DFT results

| Crystal | Symmetry | Case | Functional | Theoretical E_g [eV] |
|---|---|---|---|---|
| tetragonal Lu5FeAg4 | No. 123 | in the Sc5FeAg4 lattice | HSE06 hybrid DFT | 0.00 |